DFT results

SrZn2Bi2 (I4/mmm) / r²SCAN+rVV10 / absorption cross section per unit volume of a small sphere in water from 400 to 700 nm: 14 μm²/μm³ / absorption cross section per unit volume of a small sphere in water from 700 to 1350 nm: 4.4 μm²/μm³
Ag5Al4 (P-1) / r2SCAN / absorption cross section per unit volume of a small sphere in water from 400 to 700 nm: 9.7 μm²/μm³ / absorption cross section per unit volume of a small sphere in water from 700 to 1350 nm: 3.3 μm²/μm³
AlSrZn2 (Cmcm) / r2SCAN / absorption cross section per unit volume of a small sphere in water from 400 to 700 nm: 14 μm²/μm³ / absorption cross section per unit volume of a small sphere in water from 700 to 1350 nm: 6.1 μm²/μm³
CaCuSb2 (P4/nmm) / r2SCAN / absorption cross section per unit volume of a small sphere in water from 400 to 700 nm: 23 μm²/μm³ / absorption cross section per unit volume of a small sphere in water from 700 to 1350 nm: 6.4 μm²/μm³
Ga2Ti3V (P-3m1) / r2SCAN / absorption cross section per unit volume of a small sphere in water from 400 to 700 nm: 11 μm²/μm³ / absorption cross section per unit volume of a small sphere in water from 700 to 1350 nm: 3.6 μm²/μm³
Al2ScZr2 (P4/mbm) / r2SCAN / absorption cross section per unit volume of a small sphere in water from 400 to 700 nm: 19 μm²/μm³ / absorption cross section per unit volume of a small sphere in water from 700 to 1350 nm: 7.0 μm²/μm³
RhRuSiZn (F-43m) / r2SCAN / absorption cross section per unit volume of a small sphere in water from 400 to 700 nm: 16 μm²/μm³ / absorption cross section per unit volume of a small sphere in water from 700 to 1350 nm: 9.7 μm²/μm³
GaMgSc (P6_3/mmc) / r2SCAN / absorption cross section per unit volume of a small sphere in water from 400 to 700 nm: 17 μm²/μm³ / absorption cross section per unit volume of a small sphere in water from 700 to 1350 nm: 5.5 μm²/μm³
HLuNi2Si (Cmcm) / r2SCAN / absorption cross section per unit volume of a small sphere in water from 400 to 700 nm: 16 μm²/μm³ / absorption cross section per unit volume of a small sphere in water from 700 to 1350 nm: 7.0 μm²/μm³
IrNi8 (I4/mmm) / r2SCAN / absorption cross section per unit volume of a small sphere in water from 400 to 700 nm: 12 μm²/μm³ / absorption cross section per unit volume of a small sphere in water from 700 to 1350 nm: 3.1 μm²/μm³
Sr2In3Sn2 (C2/m) / r2SCAN / absorption cross section per unit volume of a small sphere in water from 400 to 700 nm: 12 μm²/μm³ / absorption cross section per unit volume of a small sphere in water from 700 to 1350 nm: 4.0 μm²/μm³
In2Pt2Sr (I4/mmm) / r2SCAN / absorption cross section per unit volume of a small sphere in water from 400 to 700 nm: 26 μm²/μm³ / absorption cross section per unit volume of a small sphere in water from 700 to 1350 nm: 6.1 μm²/μm³
InMg4Ni (C2/c) / r2SCAN / absorption cross section per unit volume of a small sphere in water from 400 to 700 nm: 12 μm²/μm³ / absorption cross section per unit volume of a small sphere in water from 700 to 1350 nm: 3.2 μm²/μm³
CaS4Y3 (I4/mmm) / r2SCAN / absorption cross section per unit volume of a small sphere in water from 400 to 700 nm: 55 μm²/μm³ / absorption cross section per unit volume of a small sphere in water from 700 to 1350 nm: 3.9 μm²/μm³
CaInSn (P6_3/mmc) / r2SCAN / absorption cross section per unit volume of a small sphere in water from 400 to 700 nm: 11 μm²/μm³ / absorption cross section per unit volume of a small sphere in water from 700 to 1350 nm: 2.0 μm²/μm³
Al2Co2Fe2IrNi (P-4m2) / r2SCAN / absorption cross section per unit volume of a small sphere in water from 400 to 700 nm: 12 μm²/μm³ / absorption cross section per unit volume of a small sphere in water from 700 to 1350 nm: 7.5 μm²/μm³
AuB2Ti2 (Cmmm) / r2SCAN / absorption cross section per unit volume of a small sphere in water from 400 to 700 nm: 15 μm²/μm³ / absorption cross section per unit volume of a small sphere in water from 700 to 1350 nm: 6.3 μm²/μm³
Cr4FeNiS8 (F-43m) / r2SCAN / absorption cross section per unit volume of a small sphere in water from 400 to 700 nm: 11 μm²/μm³ / absorption cross section per unit volume of a small sphere in water from 700 to 1350 nm: 5.8 μm²/μm³
Fe4Ni (Fmmm) / r2SCAN / absorption cross section per unit volume of a small sphere in water from 400 to 700 nm: 15 μm²/μm³ / absorption cross section per unit volume of a small sphere in water from 700 to 1350 nm: 5.9 μm²/μm³
AgInPtRh (F-43m) / r2SCAN / absorption cross section per unit volume of a small sphere in water from 400 to 700 nm: 18 μm²/μm³ / absorption cross section per unit volume of a small sphere in water from 700 to 1350 nm: 5.5 μm²/μm³
ErGeRh (Pnma) / r2SCAN / absorption cross section per unit volume of a small sphere in water from 400 to 700 nm: 15 μm²/μm³ / absorption cross section per unit volume of a small sphere in water from 700 to 1350 nm: 6.6 μm²/μm³
NP2V6 (C2/m) / r2SCAN / absorption cross section per unit volume of a small sphere in water from 400 to 700 nm: 12 μm²/μm³ / absorption cross section per unit volume of a small sphere in water from 700 to 1350 nm: 4.2 μm²/μm³
C3Sc2Si3V4 (C2/c) / r2SCAN / absorption cross section per unit volume of a small sphere in water from 400 to 700 nm: 15 μm²/μm³ / absorption cross section per unit volume of a small sphere in water from 700 to 1350 nm: 5.7 μm²/μm³
Ga4La3Ni4 (I-43m) / r2SCAN / absorption cross section per unit volume of a small sphere in water from 400 to 700 nm: 16 μm²/μm³ / absorption cross section per unit volume of a small sphere in water from 700 to 1350 nm: 4.2 μm²/μm³
ScPt2Sn (Pmmn) / r2SCAN / absorption cross section per unit volume of a small sphere in water from 400 to 700 nm: 16 μm²/μm³ / absorption cross section per unit volume of a small sphere in water from 700 to 1350 nm: 5.4 μm²/μm³
CdCs2F6Na (Fm-3m) / r2SCAN / absorption cross section per unit volume of a small sphere in water from 400 to 700 nm: 12 μm²/μm³ / absorption cross section per unit volume of a small sphere in water from 700 to 1350 nm: 4.4 μm²/μm³
AuNb3Ta4 (Pmmm) / r2SCAN / absorption cross section per unit volume of a small sphere in water from 400 to 700 nm: 15 μm²/μm³ / absorption cross section per unit volume of a small sphere in water from 700 to 1350 nm: 3.6 μm²/μm³
LaAgAl3 (I-4m2) / r2SCAN / absorption cross section per unit volume of a small sphere in water from 400 to 700 nm: 13 μm²/μm³ / absorption cross section per unit volume of a small sphere in water from 700 to 1350 nm: 4.8 μm²/μm³
BiRh4Sc3 (R-3m) / r2SCAN / absorption cross section per unit volume of a small sphere in water from 400 to 700 nm: 15 μm²/μm³ / absorption cross section per unit volume of a small sphere in water from 700 to 1350 nm: 6.0 μm²/μm³
La2Rh2Al (Cmce) / r2SCAN / absorption cross section per unit volume of a small sphere in water from 400 to 700 nm: 14 μm²/μm³ / absorption cross section per unit volume of a small sphere in water from 700 to 1350 nm: 5.8 μm²/μm³
AgAl7La2 (P4mm) / r2SCAN / absorption cross section per unit volume of a small sphere in water from 400 to 700 nm: 12 μm²/μm³ / absorption cross section per unit volume of a small sphere in water from 700 to 1350 nm: 3.9 μm²/μm³
Co3In2S2 (R-3m) / r2SCAN / absorption cross section per unit volume of a small sphere in water from 400 to 700 nm: 14 μm²/μm³ / absorption cross section per unit volume of a small sphere in water from 700 to 1350 nm: 3.9 μm²/μm³